Computed values

α-GeSe in Pnma, (201) surface, ending in Se over Se and 2 Ge by r2SCAN+rVV10 -> surface energy 0.4 J/m²
tetragonal PbO, valence-band holes by HSE06 + spin-orbit coupling -> absolute Seebeck coefficient S(T = 300 K) at doping level N = 1e+18 cm⁻³ 615 μV/K, absolute Seebeck coefficient S(T = 300 K) at doping level N = 1e+19 cm⁻³ 417 μV/K, absolute Seebeck coefficient S(T = 300 K) at doping level N = 1e+20 cm⁻³ 218 μV/K, absolute Seebeck coefficient S(T = 300 K) at doping level N = 1e+21 cm⁻³ 50 μV/K
InCr4GeC2 in P63/mmc by DFT-r2SCAN -> signed distance to the hull of all other phases (positive above) 15 meV atom⁻¹, density of states at the Fermi energy 0.44 per eV per atom
CuTmPbSe3 in Pnma by DFT-r2SCAN -> splitting of the top two valence bands 0.00 eV
Sc6As3PS2 in C2/m by DFT-r2SCAN -> ε1 at 633 nm 7.5, Im(ε) at 633 nm 7.6
Rb3Sc3ThTe8 in R-3m by r2SCAN+rVV10 -> phonon free energy at 50 K 18 meV atom⁻¹, phonon free energy at 100 K 11 meV atom⁻¹, phonon free energy at 200 K -18 meV atom⁻¹, phonon free energy at 298 K -59 meV atom⁻¹, phonon free energy at 600 K -230 meV atom⁻¹, phonon free energy at 1000 K -515 meV atom⁻¹
V2MgRb2Cs4PoO8 in P-3m1 by an optimally tuned hybrid (PBE-based, with a spin-orbit correction) -> calculated difference between the minimum direct gap and the fundamental gap with the optimally tuned hybrid functional 0.10 eV
HoKRb2F6 in P21/c by DFT-r2SCAN (remark: 4f levels left out) -> hydrostatic pressure coefficient of the energy gap 136 meV/GPa, calculated volume deformation potential of the band gap aV -4.74 eV, calculated volume deformation potential of the minimum direct band gap -4.87 eV, bulk modulus −V(∂P/∂V) 35.0 GPa
Y8Si3PS4 in R-3m by DFT-r2SCAN -> average Y Bader charge 1.78 e, average Si Bader charge -2.05 e, average P Bader charge -1.94 e, average S Bader charge -1.54 e
TaPt3Zn2 in P4/mmm by DFT-r2SCAN -> absorption cross section per unit volume of a small sphere in water from 400 to 700 nm 16 μm²/μm³, absorption cross section per unit volume of a small sphere in water from 700 to 1350 nm 4.6 μm²/μm³
MgO(100)/Ni(111) by r2SCAN+rVV10 (remark: this method missed its lab check) -> normal component of the film's electronic dielectric tensor 3.02
AlNiTi in Imma, (103) slab by DFT-r2SCAN -> work function φ 4.3 eV